Calculated properties

Crystal  Symmetry  Case  Functional  Remark  Result
MgNiSnO4  Imma  (110) surface, top layer half a layer of Mg, then NiSnO4  r2SCAN+U  -  surface relaxation Δz of the outer Mg atoms (relative to the slab center, outward positive) -0.84 Å
Ag in Cu at 750 K  -  -  r²SCAN  -  Gibbs free energy of grain boundary segregation -0.355 eV; lowest site segregation energy ΔE_seg -0.613 eV; solute relaxation volume 6.21 Å^3
BaCuPuO5  C2/c  -  r2SCAN+U  -  Cu quadrupolar coupling magnitude 72.5 MHz; highest ν_NQR(Cu) 36.3 MHz
zircon (ZrSiO4)  -  Zr 3d core electrons, reference: zirconium, in space group 194  r²SCAN  -  binding energy with respect to the top of the valence band 180.12 eV; core-level shift 1.32 eV; core-level shift excluding final-state screening -1.01 eV; relaxation contribution to the binding energy shift 2.32 eV
C14H8S2  P2_1/c  under 4 GPa pressure  MGGAC  -  directional harmonic mean hole mass ⟨1/m_h*⟩⁻¹ 1.663 m_0
Ag2MgGeS4  I-4  -  r²SCAN  -  Kurtz–Perry effective second-harmonic generation coefficient d_KP 9.19 pm/V; max. d_SHG (all polarizations parallel) 12.6 pm/V; Miller's delta 0.087 pm/V
Tm6Ni2Ga  Immm  -  r²SCAN  -  volume-specific absorption cross-section σ_abs/V of a small sphere in H₂O (400–700 nm) 18 μm²/μm³; volume-specific absorption cross-section σ_abs/V of a small sphere in H₂O (700–1350 nm) 4.9 μm²/μm³
C10H10Br2N2  P-1  under 4 GPa pressure  HISS  -  m_e* 1.58 m_0
NbV5Cr6  Immm  -  r²SCAN  -  nearest-neighbour bond length d(V–Cr) 2.52 Å; nearest-neighbour bond length d(Nb–Cr) 2.61 Å
CaBi2RuO6  C2  -  r²SCAN  -  K/G 2.61; v_l 3.40 km/s; transverse speed of sound 1.71 km/s; average acoustic velocity 1.92 km/s; Debye temperature T_D 237 K; κ_ph,min 0.65 W/m-K
Au3Sn4As  Cmmm  -  r²SCAN  -  average Bader charge of Au -0.77 e; average Bader charge of Sn 0.76 e; average Bader charge of As -0.71 e
lanthanum lutetium oxide  P-6m2  -  r²SCAN  -  unit-cell parameter a 6.100 Å; cell parameter along the c axis 3.101 Å; ρ 6.014 g/cm3; mean nearest-neighbour distance 2.298 Å; average bond length from Lu to its 6 closest atoms 2.266 Å
CaMg5Sb4  P-3m1  -  r²SCAN  -  volume per atom 27.3 Å³ per atom
LaYBi  I4/mmm  -  r2SCAN+rVV10  -  real part of the relative permittivity at 633 nm 3.2; imaginary permittivity ε″ at 633 nm 13
RuWO5  Amm2  -  PET-OMat-S (machine-learned potential)  without LO-TO splitting  top zone-centre optical mode 894 cm^-1
Li4Ba2GeSi  Pmm2  -  r²SCAN  -  3p orbital population per Si atom (occupied states) 4.3; band center ε_3p − E_F of occupied Si states -1.33 eV
Pd2AuNiSn4  P-3m1  -  MACE-MPA-0 (machine-learned potential)  -  bulk modulus 87 GPa
CdNi2TeO6  R3  -  r2SCAN+U  -  4d orbital population per Cd atom (occupied states) 9.9; occupied Cd 4d band center relative to the valence band maximum -6.52 eV; 3d orbital population per Ni atom (occupied states) 8.2; occupied Ni 3d band center relative to the valence band maximum -2.56 eV; 5s orbital population per Te atom (occupied states) 0.7; occupied Te 5s band center relative to the valence band maximum -9.91 eV
CoNi12Ga3  P4/mmm  -  r²SCAN  -  Bader volume averaged over Co sites 10.3 Å^3; Bader volume averaged over Ni sites 11.0 Å^3; Bader volume averaged over Ga sites 10.9 Å^3
scheelite-type gadolinium orthoarsenate  -  -  r²SCAN  -  formation energy -2.57 eV per atom
C6H4O4N2·H2O  P-1  (-111) surface  r2SCAN+rVV10  -  specific surface energy 0.22 J/m²
Zr6RuAl2  P-62m  -  r²SCAN  -  average Bader charge of Zr 0.87 e; average Bader charge of Ru -2.28 e; average Bader charge of Al -1.48 e
Sc4SnO  C2/c  -  r²SCAN  -  formation energy -1.30 eV per atom
Fe2NbIn  P4/mmm  -  r²SCAN  -  formation energy 0.09 eV per atom
RbScSe2  P63/mmc  -  r2SCAN+rVV10  -  nearest-neighbour bond length d(Sc–Se) 2.74 Å; nearest-neighbour bond length d(Rb–Se) 3.36 Å
CeFe4Al8  I4/mmm  -  r²SCAN  -  net magnetization 0.018 T; degree of spin polarisation at the Fermi energy 1 %
Pt4Si3Ge  Pm  under uniaxial strain of -1% in the [001] direction  WC  -  electronic density of states near the Fermi level (within about 0.2 eV) 0.237 states/eV per atom
Cu2CdSiS2Te2  C2  under uniaxial strain of -1% in the [001] direction  DFT-LDA  -  volume per atom 22.2 Å³ per atom
Co2Fe0.25V0.75Al  Fm-3m  random alloy  r²SCAN  -  site-averaged size of the atomic-sphere spin moment on cobalt 1.16 μ_B; site-averaged size of the atomic-sphere spin moment on iron 3.06 μ_B
AgAu5Al4  Immm  -  r²SCAN  -  volume-specific absorption cross-section σ_abs/V of a small sphere in H₂O (400–700 nm) 14 μm²/μm³; volume-specific absorption cross-section σ_abs/V of a small sphere in H₂O (700–1350 nm) 3.8 μm²/μm³
CsTl2HCl4  Fmm2  -  r2SCAN+rVV10  -  formation energy -1.29 eV per atom
YRhIr  Imma  (001) surface, top layer half a layer of Rh, then Y  r²SCAN  -  specific surface energy 2.02 J/m²